Calculated properties

Calculations on triclinic AsOF3 in P1, #1 with r2SCAN and r2SCAN+rVV10 (remark: signs depend on the cell's orientation) yield a linear electro-optic coefficient r42 of 0.68 pm/V, a linear electro-optic coefficient r12 of 0.54 pm/V, a linear electro-optic coefficient r61 of 0.51 pm/V, a linear electro-optic coefficient r63 of -0.28 pm/V, a linear electro-optic coefficient r21 of 0.21 pm/V and a linear electro-optic coefficient r53 of 0.17 pm/V.
With r2SCAN, we obtain for monoclinic CsLaP4O12 in P21, #4 (remark: signs depend on the cell's orientation) a linear electro-optic coefficient r43 of 1.79 pm/V, a linear electro-optic coefficient r32 of 1.02 pm/V, a linear electro-optic coefficient r12 of -0.38 pm/V, a linear electro-optic coefficient r41 of 0.28 pm/V, a linear electro-optic coefficient r22 of -0.24 pm/V and a linear electro-optic coefficient r63 of 0.11 pm/V.
With r2SCAN, we obtain for monoclinic CsAsF4 in P21, #4 (remark: signs depend on the cell's orientation) a linear electro-optic coefficient r22 of -0.84 pm/V, a linear electro-optic coefficient r43 of 0.71 pm/V, a linear electro-optic coefficient r12 of 0.58 pm/V, a linear electro-optic coefficient r32 of -0.50 pm/V, a linear electro-optic coefficient r41 of -0.32 pm/V and a linear electro-optic coefficient r63 of -0.31 pm/V.
With r2SCAN and r2SCAN+rVV10, we obtain for orthorhombic YInS3 in Ama2, #40 (remark: signs depend on the cell's orientation) a linear electro-optic coefficient r33 of 4.28 pm/V, a linear electro-optic coefficient r23 of -3.29 pm/V, a linear electro-optic coefficient r51 of -1.83 pm/V, a linear electro-optic coefficient r13 of -1.74 pm/V and a linear electro-optic coefficient r42 of -1.11 pm/V.
With r2SCAN and r2SCAN+rVV10, we obtain for triclinic BaAg2GeSeS3 in P1, #1 (remark: signs depend on the cell's orientation) a linear electro-optic coefficient r43 of -3.63 pm/V, a linear electro-optic coefficient r53 of -3.00 pm/V, a linear electro-optic coefficient r11 of 2.75 pm/V, a linear electro-optic coefficient r22 of 2.20 pm/V, a linear electro-optic coefficient r62 of -1.77 pm/V and a linear electro-optic coefficient r21 of -1.72 pm/V.
Calculations on monoclinic GeO2 in Cc, #9 with r2SCAN (remark: signs depend on the cell's orientation) yield a linear electro-optic coefficient r11 of -1.85 pm/V, a linear electro-optic coefficient r53 of 1.05 pm/V, a linear electro-optic coefficient r21 of 0.71 pm/V, a linear electro-optic coefficient r31 of 0.70 pm/V, a linear electro-optic coefficient r23 of 0.69 pm/V and a linear electro-optic coefficient r42 of 0.45 pm/V.
With r2SCAN, we obtain for tetragonal YAgSe2 in P-421m, #113 (remark: signs depend on the cell's orientation) a linear electro-optic coefficient r41 of -0.15 pm/V and a linear electro-optic coefficient r63 of -0.05 pm/V.
Calculations on monoclinic Bi4V2O11 in Cm, #8 with r2SCAN (remark: signs depend on the cell's orientation) yield a linear electro-optic coefficient r33 of -6.92 pm/V, a linear electro-optic coefficient r11 of 4.50 pm/V, a linear electro-optic coefficient r62 of 3.48 pm/V, a linear electro-optic coefficient r23 of -2.27 pm/V, a linear electro-optic coefficient r51 of 1.49 pm/V and a linear electro-optic coefficient r42 of -1.29 pm/V.
With r2SCAN and r2SCAN+rVV10, we obtain for triclinic C5H8LiNO4 in P1, #1 (remark: signs depend on the cell's orientation) a linear electro-optic coefficient r12 of -0.38 pm/V, a linear electro-optic coefficient r13 of 0.37 pm/V, a linear electro-optic coefficient r42 of 0.25 pm/V, a linear electro-optic coefficient r33 of -0.15 pm/V, a linear electro-optic coefficient r23 of 0.11 pm/V and a linear electro-optic coefficient r51 of -0.08 pm/V.
Calculations on orthorhombic CaAu2SnSe4 in I222, #23 with r2SCAN and r2SCAN+rVV10 (remark: signs depend on the cell's orientation) yield a linear electro-optic coefficient r52 of -1.29 pm/V, a linear electro-optic coefficient r63 of 0.76 pm/V and a linear electro-optic coefficient r41 of 0.01 pm/V.
Calculations on tetragonal NbOCl3 in P-421m, #113 with r2SCAN and r2SCAN+rVV10 (remark: signs depend on the cell's orientation) yield a linear electro-optic coefficient r63 of -0.63 pm/V and a linear electro-optic coefficient r41 of -0.47 pm/V.
With r2SCAN, we obtain for CdZnSeS in R3m (remark: signs depend on the cell's orientation) a linear electro-optic coefficient r33 of -4.47 pm/V, a linear electro-optic coefficient r22 of 1.94 pm/V, a linear electro-optic coefficient r51 of 0.75 pm/V and a linear electro-optic coefficient r13 of 0.42 pm/V.
Calculations on hexagonal Ga2S3 with r2SCAN (remark: signs depend on the cell's orientation) yield a linear electro-optic coefficient r33 of 4.16 pm/V, a linear electro-optic coefficient r13 of -1.98 pm/V, a linear electro-optic coefficient r51 of -1.26 pm/V and a linear electro-optic coefficient r41 of 0.19 pm/V.
Calculations on monoclinic Hf2(PO4)2(SO4) in Cc, #9 with r2SCAN (remark: signs depend on the cell's orientation) yield a linear electro-optic coefficient r42 of -0.15 pm/V, a linear electro-optic coefficient r33 of 0.06 pm/V, a linear electro-optic coefficient r31 of 0.03 pm/V and a linear electro-optic coefficient r21 of 0.00 pm/V.
Calculations on monoclinic C5H11KO8S in P21, #4 with r2SCAN and r2SCAN+rVV10 (remark: signs depend on the cell's orientation) yield a linear electro-optic coefficient r32 of -0.35 pm/V, a linear electro-optic coefficient r12 of 0.29 pm/V, a linear electro-optic coefficient r63 of 0.20 pm/V, a linear electro-optic coefficient r41 of -0.10 pm/V, a linear electro-optic coefficient r22 of -0.10 pm/V and a linear electro-optic coefficient r61 of 0.09 pm/V.
Calculations on trigonal SrB12H12 in P31c, #159 with r2SCAN (remark: signs depend on the cell's orientation) yield a linear electro-optic coefficient r33 of -3.27 pm/V, a linear electro-optic coefficient r51 of 1.94 pm/V, a linear electro-optic coefficient r13 of 1.76 pm/V and a linear electro-optic coefficient r11 of -0.01 pm/V.